DFT results

| Compound | Symmetry | System | Method | Cubic forces at classical thermal displacements percent of harmonic | Four phonon percent of heat carrying phonons scattering | Tunnelling percent of conductivity |
|---|---|---|---|---|---|---|
| rutile GeO₂ | P4₂/mnm, tetragonal | temp. 600 K | r2SCAN | 15 | 6 | 2 |